formula & space group & system & theory & remark & formation energy [eV per atom] \\
\hline
Cu2C2N2SeS & Pm & 1 + 1 superlattice & PBEsol+D3(BJ) & doubtful: it includes the strain energy of another functional's geometry & 0.4 \\
Fe1 Ni8 Pt2 & No. 12 & - & HSE & doubtful: it includes the strain energy of another functional's geometry & -0.2 \\
Nb1 O4 Zr1 & No. 12 & - & r²SCAN & - & -3.2 \\
Ba1 Cu2 Sb2 Sr1 & No. 44 & - & r²SCAN & - & -0.8 \\
Se4 Ta1 Zr1 & No. 10 & - & r²SCAN & - & -1.2 \\
Au1 Ba2 Pt3 Sn4 & No. 115 & - & r²SCAN & - & -0.8 \\
Ge2 Nb1 Si2 Ta1 & No. 12 & - & SOGGA & - & -0.5 \\
Br2 Cl4 S1 Tl2 & No. 139 & - & LDA & - & -0.9 \\
Mo1 O3 Y1 & No. 62 & - & r2SCAN+U+rVV10 & - & -3.0 \\
Ca11 In9 Pd4 & No. 65 & - & r²SCAN & - & -0.6 \\
Cd2 H8 Pd1 Pt1 & No. 12 & - & GGA-PBEsol & - & 0.0 \\
As1 La4 Sb2 Se1 & No. 10 & - & r2SCAN+rVV10 & - & -1.8 \\